Simulation summary

r²SCAN run on TiCo6P4 (P-6m2) finished: conventional cell volume (Z = 1) = 121.9 Å³
r²SCAN+rVV10 run on Ag3I2Br (Immm) finished: volume of the unit cell = 317.6 Å³, number of formula units Z = 2
r²SCAN run on NiCuAg3 (P4/nmm) finished: unit cell volume (Z = 2) = 147.7 Å³
r²SCAN run on SmH2 (Fm-3m) finished: cell volume = 155.0 Å³, number of atoms in the cell = 12